Simulation summary

Within PBEsol, quasi-harmonic to first order, Ag2SiS3 [P21/c] is found to have a mean linear thermal expansivity at room temperature calculated with the PBEsol functional of 17.5 ppm/K, an average Grüneisen parameter at room temperature (PBEsol) of 1.29, an α_V B_T (300 K, PBEsol) of 2.30 MPa/K, an a-axis thermal expansion coefficient at room temperature (PBEsol) of 38.2 ppm/K, a PBEsol linear thermal expansion coefficient along the b axis at room temperature of 21.4 ppm/K and an α_c (300 K, PBEsol) of 12.0 ppm/K.
Within r2SCAN meta-GGA, CaLaCuAu [F-43m] is found to have a reflectance at 450 nm of 43 %, a reflectance at 550 nm of 48 %, a reflectance at 633 nm of 49 % and a reflectance at 650 nm of 48 %.
Pnnm InS(010) on R-3m SrZrN2(10-14) was studied in r²SCAN+rVV10 with HSE06 band edges, where its barrier height for holes going from InS to SrZrN2 equals -1.00 eV and its barrier height for electrons going from SrZrN2 to InS equals -0.26 eV.
amorphous SrO-doped SiO2 (23 mol% SrO) was studied in r²SCAN+rVV10 (remark: a learned potential made the glass; the cells have voids), where its optical relative permittivity ε_opt equals 2.38 and its static permittivity ε_s equals 6.57.
AgCoScF6 [P-31c] was studied in HSE06 hybrid DFT, where its calculated E_g^dir equals 4.75 eV.
Within r²SCAN+U, NiZr2O5 [P2/m] is found to have a density ρ of 5.12 g cm⁻³ and an energy above the convex hull of competing phases of 193 meV/atom.
Within HSE06 hybrid DFT, CsPbH [P21/m] is found to have a calculated band gap of 0.66 eV.
Within r2SCAN meta-GGA, BaRe2O8·H2O(001) [P-1] (terminated by O over O, O and Re, from the bulk band edges) is found to have a surface EA of 3.27 eV.